Computed values

| Crystal | Method | Result |
|---|---|---|
| InPO$_{4}$ (001)/K$_{2}$SiF$_{6}$ (110) stack | r2SCAN+rVV10 | minimum atom–atom distance between film and substrate 2.14 Å; interfacial dipole -0.15 eV |
| BaWO$_{4}$ (001)/CoCr$_{2}$O$_{4}$ (100) stack | r2SCAN+rVV10 | minimum atom–atom distance between film and substrate 2.02 Å; interfacial dipole -0.81 eV |
| Fm-3m TiC(100) on I41md NbAs(001) | r2SCAN+rVV10 | minimum atom–atom distance between film and substrate 2.12 Å |
| NbRu (101)/Si$_{2}$CN$_{4}$ (100) stack | r2SCAN+rVV10 | minimum atom–atom distance between film and substrate 2.04 Å; interfacial dipole -0.27 eV |
| Sb$_{2}$Te$_{3}$ (0001)/cubic C (111) stack | r2SCAN+rVV10 | minimum atom–atom distance between film and substrate 2.47 Å |
| TiN (100)/orthorhombic BaTiO$_{3}$ (100) stack | r2SCAN+rVV10 | minimum atom–atom distance between film and substrate 1.99 Å; interfacial dipole -1.35 eV |
| Ti (0001)/6H SiC (10-10) stack | r2SCAN+rVV10 | minimum atom–atom distance between film and substrate 2.24 Å; interfacial dipole 0.123 eV |
| ZrC (100)/CaCN$_{2}$ (01-12) stack | r2SCAN+rVV10 | minimum atom–atom distance between film and substrate 2.44 Å; interfacial dipole 0.814 eV |
| Ti$_{3}$B$_{4}$ (001)/Na$_{2}$Te (110) stack, coincidence cell 2 | r2SCAN+rVV10 | minimum atom–atom distance between film and substrate 2.96 Å; interfacial dipole 1.62 eV |
| HfSiS (001)/RbCl (100) stack, coincidence cell 2 | r2SCAN+rVV10 | minimum atom–atom distance between film and substrate 3.40 Å; interfacial dipole 0.279 eV |
| Al(111) on BaNiO₃(101̄0) | r2SCAN+rVV10 | minimum atom–atom distance between film and substrate 1.76 Å; interfacial dipole 1.34 eV |
| P63/mmc YCuO2(11-22) on Imma Zn2SnO4(001) [spinel (100)] | r2SCAN+rVV10 | minimum atom–atom distance between film and substrate 2.10 Å |
| Ni$_{2}$Si (001)/BaSe (100) stack | r2SCAN+rVV10 | minimum atom–atom distance between film and substrate 2.36 Å; interfacial dipole 1.69 eV |
| P63/mmc Ti(10-10) on P63/mmc BN(0001), fit 2 | r2SCAN+rVV10 | minimum atom–atom distance between film and substrate 2.19 Å; interfacial dipole 0.877 eV |
| Cu$_{3}$TaS$_{4}$ (100)/Bi$_{2}$Ti$_{4}$O$_{11}$ (100) stack | r2SCAN+rVV10 | minimum atom–atom distance between film and substrate 1.87 Å |
| WP$_{2}$ (111)/Sb$_{2}$Se$_{3}$ (100) stack | r2SCAN+rVV10 | minimum atom–atom distance between film and substrate 2.34 Å; interfacial dipole -0.215 eV |